Calculated properties

Crystal	Symmetry	Case	Theory	Remark	Result
NaZr<sub>2</sub>V<sub>3</sub>O<sub>12</sub>	R-3c, #167	-	r2SCAN shifted to the HSE06 gap	-	long-wavelength index of refraction 1.93; high-frequency dielectric constant 3.74; index of refraction at 589 nm 1.99; birefringence in the long-wavelength limit 0.018; Δn(589 nm) 0.023; Abbe number 22
SrCuSb	P6<sub>3</sub>/mmc, #194	valence-band holes	r2SCAN + SOC	The undoped crystal's own electrons and holes change the coefficient by 10 μV/K or more up to 10¹⁹ per cm³ at 300 K, up to 10¹⁹ at 600 K and up to 10²⁰ at 900 K, and the second set's often at heavier doping and lower temperature too. Those values hang on the overlap, and on giving electrons and holes the same relaxation time. r2SCAN can close a real gap. HSE06 gives these bands a gap of 0.23 eV	thermoelectric power (TEP) at 300 K with doping of 1e+19 per cubic centimetre 27 μV K⁻¹; thermoelectric power (TEP) at 300 K with doping of 1e+20 per cubic centimetre 45 μV K⁻¹
CaZnSiO<sub>4</sub>	Cmcm, #63	-	r²SCAN	-	K<sub>0</sub> 130 GPa
TaRuAs	F-43m, #216	calculated at 600 K	r²SCAN	-	cubic force at classical thermal amplitudes (% of harmonic) 16; percentage share of four-phonon interactions in the scattering of heat-conducting phonons 5; Wigner coherence term as a percentage of total κ<sub>L</sub> 1
KLi3B4O8	R-3	-	r²SCAN	-	valence-band hole effective mass within the ab plane 17 mₑ; hole eff. mass (c direction) 7.7 mₑ
Sn<sub>0.881</sub>S<sub>0.119</sub>O<sub>2</sub>	P4<sub>2</sub>/mnm, #136	random solid solution	r²SCAN	-	alloy formation energy relative to the end members -41.9 meV per atom; enthalpic interaction parameter -1.197 eV per shared site; theoretical density 6.37 g/cc; relative volume of mixing ΔV<sub>mix</sub>/V<sub>Vegard</sub> 2.8 %
YBi2FeO6	R3	at 300 K	r2SCAN+U	-	wavenumber below which vibrational modes carry 50% of the heat current 44 cm⁻¹; wavenumber below which vibrational modes carry 90% of the heat current 184 cm⁻¹
Sm<sub>4</sub>Cu<sub>5</sub>P<sub>7</sub>	I-42m, #121	-	HSE06	4f levels left out	computed bandgap energy 0.00 eV